Computed values

| Crystal | Space group | Theory | Result |
|---|---|---|---|
| monoclinic VTi2HfO8 | #6 | MACE-MPA-0 (machine-learned potential) | volume of the unit cell 216.6 Å³; number of formula units Z 1 |
| SrRu2As2 | I4/mmm | PET-OMat-S (machine-learned potential) | volume of the conventional unit cell 202.0 Å³; number of formula units Z 2; volume per atom 20.20 Å³ |
| rhombohedral CsLaSeTe | #160 | DFT-PBEsol | cell volume (hexagonal axes, Z = 3) 457.3 Å³ |
| monoclinic CuNbBr2F | #10 | DFT-PBEsol | cell volume 98.64 Å³; number of formula units Z 1 |
| tetragonal Pt2Mg4H | #121 | DFT-PBEsol | cell volume (Z = 2) 224.1 Å³; volume per atom 16.01 Å³ |
| wurtzite AlSb | - | CHGNet 0.3.0 (machine-learned potential) | conventional cell volume (Z = 2) 119.9 Å³ |
| orthorhombic In2CoCa | #63 | optPBE-vdW | unit cell volume (16 atoms) 349.8 Å³ |
| 4H-Ag | #194 | EAM (force field) | unit-cell volume 68.64 Å³; number of atoms in the cell 4 |
| Janus PtSSe | #156 | PBE+D3(BJ) | volume of the conventional unit cell (3 atoms) 55.10 Å³ |
| hexagonal Co6BSi2 | #189 | DFT-PBEsol | cell volume V 87.82 Å³; number of atoms in the cell 9; volume per atom 9.758 Å³ |
| monoclinic IrSiTe | #14 | DFT-r2SCAN | unit cell volume (Z = 4) 233.5 Å³; volume per atom 19.46 Å³ |
| tetragonal IrCaSi3 | #107 | DFT-r2SCAN | conventional cell volume 173.0 Å³; number of atoms in the cell 10 |
| ScInN2 | R-3m | PET-OMAD-S (machine-learned potential) | conventional cell volume (hexagonal axes) 284.3 Å³; number of atoms in the cell 24 |
| cubic NiGaV6 | #200 | DFT-PBEsol | unit-cell volume 101.6 Å³; number of formula units Z 1 |
| ZrHfO4 | #59 | SevenNet-l3i5+D3(BJ) (machine-learned potential) | cell volume V (12 atoms) 135.2 Å³ |
| orthorhombic Hf3P | #63 | DFT-PBEsol | volume of the unit cell 298.0 Å³; number of formula units Z 4 |